DFT results

formula; symmetry; theory; remark; result
tetragonal B1 Ga1 P2; P-4m2; LAK; -; volume of the unit cell (4 atoms) 64.41 Å³
tetragonal Co4 Cu1 Lu5; P4/mmm; HSE; doubtful; volume of the unit cell (Z = 1) 193.9 Å³
tetragonal Cr8 Rh1; I4/mmm; GGA-PBEsol; -; "unit cell volume 207.2 Å³; number of atoms in the cell 18"
orthorhombic Cd4 S1 Se4 Zn1; Imm2; Stillinger-Weber (force field); -; "volume of the conventional unit cell 520.7 Å³; number of formula units Z 2; volume per atom 26.03 Å³"
cubic Cd3 Ga1 N1; Pm-3m; LAK; -; "conventional cell volume 103.0 Å³; number of atoms in the cell 5; volume per atom 20.60 Å³"
cubic Au (gold); Fm-3m; r²SCAN; -; "unit cell volume 70.29 Å³; number of atoms in the cell 4"
Cu2In2Sn; P-3m1; PET-MAD-S 1.6 (machine-learned potential); -; "unit cell volume 99.64 Å³; number of atoms in the cell 5"
monoclinic As3 Hg2 Sb1 Sn2; C2; HSE; -; "unit cell volume 479.2 Å³; number of formula units Z 2; volume per atom 29.95 Å³"
NaPtAs; I41md; r²SCAN; -; "unit cell volume 254.4 Å³; number of atoms in the cell 12; volume per atom 21.20 Å³"
trigonal MnCl₂ (manganese chloride); P-3m1; LDA; not the ground state; "unit cell volume 61.60 Å³; number of atoms in the cell 3"
VAl3N; Pm-3m; GGA-PBE; -; "unit cell volume 65.03 Å³; number of atoms in the cell 5; volume per atom 13.01 Å³"
hexagonal Al3 Au1 Hf3 Si2; P-62m; MACE-MPA-0 (machine-learned potential); -; "cell volume 153.6 Å³; number of formula units Z 1"
monoclinic Ag5 Sn1; C2/m; r²SCAN; -; unit cell volume (12 atoms) 219.0 Å³
Nb2S3Se; P-3m1; PBE+D3(BJ); -; "unit cell volume 231.7 Å³; number of formula units Z 2"
cubic Cu1 Mn4 O8 Zn1; F-43m; GGA-PBEsol; -; unit cell volume (56 atoms) 539.5 Å³
InGaAlP3; Cc; GFN1-xTB (tight binding); -; "unit cell volume 553.5 Å³; number of formula units Z 4"